Calculated properties

When Hf₂V₃Cu (space group R-3m) is calculated with GAM, the unit-cell volume (hexagonal axes, 18 atoms) is 292.2 Å³.

When SmBiTe₃ (space group R3m) is calculated with HSE06+D3, the unit-cell volume (hexagonal axes) is 491.1 Å³ and the number of formula units Z is 3.

We ran PET-OMat-S (machine-learned potential) on Si₃GeSn₂ (space group Imm2) and found that its unit-cell volume (Z = 2) is 308.2 Å³ and its volume per atom is 25.68 Å³.

We ran r2SCAN+D3(BJ)-ATM on RhPtZnSn (space group Pmmm) and found that its unit-cell volume is 61.68 Å³ and its number of atoms in the cell is 4.

We ran r2SCAN meta-GGA on NbH₃ (space group Pm-3n) and found that its unit-cell volume (8 atoms) is 50.16 Å³.

When Mg₄Rh₂In₃ (space group C2/m) is calculated with r2SCAN meta-GGA, the unit-cell volume (18 atoms) is 352.8 Å³ and the volume per atom is 19.60 Å³.

When Fe₃Al₂Ge₄ (space group Cmcm) is calculated with DFT (PBEsol), the unit-cell volume (Z = 4) is 480.2 Å³.

When CaCo(AsO₄)(OH) (space group P2₁2₁2₁) is calculated with r2SCAN+U, the unit-cell volume is 399.2 Å³, the number of atoms in the cell is 36 and the volume per atom is 11.09 Å³.

When ZrCu₂Hg (space group Fm-3m) is calculated with PBEsol+SOC, the unit-cell volume (Z = 4) is 249.1 Å³ and the volume per atom is 15.57 Å³.

When LaCa₆ (space group R-3) is calculated with HSE06 hybrid DFT, the unit-cell volume (hexagonal axes, 21 atoms) is 908.3 Å³.

When Ti₃CdTlB₄ (space group R3m) is calculated with r2SCAN meta-GGA, the unit-cell volume (hexagonal axes, Z = 3) is 336.1 Å³.

When Ba₄₀NbGeBi₁₄O₁₆ (space group I4/mmm) is calculated with r2SCAN+rVV10, the unit-cell volume is 4869 Å³, the number of atoms in the cell is 144 and the volume per atom is 33.81 Å³.

We ran DFT (PBEsol) on In2ZrTiF10 (space group C2/m) and found that its unit-cell volume is 543.7 Å³, its number of formula units Z is 2 and its volume per atom is 19.42 Å³.

When Ga₅PSb₄ (space group Cm) is calculated with r2SCAN meta-GGA, the unit-cell volume is 538.1 Å³ and the number of atoms in the cell is 20.

We ran r2SCAN+rVV10 on Th₂Ni₂I (space group P-6m2) and found that its unit-cell volume (Z = 1) is 125.7 Å³.

We ran r2SCAN meta-GGA on Cs₃(HPO₄)(H₂PO₄) (space group Cm) and found that its unit-cell volume (Z = 2) is 524.8 Å³ and its volume per atom is 16.40 Å³.